DFT results

HfZr3Ru4 (space group R-3m), (10-11) surface, ending in half a plane of Hf over Ru / r2SCAN / work function: 3.44 eV
hexagonal KBaSb (space group P6₃/mmc), (101̄0) surface, film 10.3 angstroms in thickness / PBEsol / work function: 3.35 eV
δ-Cr, (111) surface, film 4.2 angstroms in thickness / PBEsol (remark: doubtful) / work function: 3.85 eV; vs experimental value: Cr (Im-3m): work function = 4.5 eV (in vacuum)
cubic RbMg₄Mn₆O₁₅ (space group Im3̄m), (310) surface, MnO₂ (out of Mn₂O₂) termination above Mn₂O₂ (out of Mg₂Mn₂O₂) and Mn₂O₂ / r2SCAN / work function: 4.79 eV
tetragonal RaY₂O₂ (space group I4/mmm), (001) surface / r2SCAN+rVV10 / work function: 2.23 eV
Bi2FeO6 (space group P42/mnm), (101) surface, ending in O over FeO / r2SCAN / work function: 6.54 eV
cubic Cs₂TlMnCl₆ (space group Fm3̄m), (110) surface, film 11.2 angstroms in thickness / PBEsol / work function: 5.07 eV
trigonal LaZnSbTe (space group P3̄m1), (0001) surface / r2SCAN+rVV10 / work function: 5.97 eV
trigonal Ti₆N (space group P3̄1m), (21̄1̄1) surface / r2SCAN / work function: 3.92 eV
orthorhombic YRuSn₂ (space group Cmcm), (001) surface, film 11.0 angstroms in thickness / MS0 / work function: 4.05 eV
Sr2Mn3As2O2 (space group I4/mmm), (001) surface, ending in As over 2 Mn / r2SCAN / work function: 5.53 eV
cubic CaBe₁₃ (space group Fm3̄c), (100) surface, 2 Be termination above 2 Be and 5 Be / r2SCAN / work function: 4.89 eV
monoclinic Sr₁₃Si₁₄O (space group C2/m), (001) surface, a half layer of SrO termination above Si / r2SCAN / work function: 2.80 eV
Fe4Pt (space group I4/m), (110) surface, ending in Fe over Pt / r2SCAN / work function: 4.23 eV
NbAl2 (space group P63/mmc), (11-20) surface / r2SCAN / work function: 4.27 eV
orthorhombic YRhSi (space group Pnma), (100) surface, a half layer of Y termination above Rh / r2SCAN / work function: 2.47 eV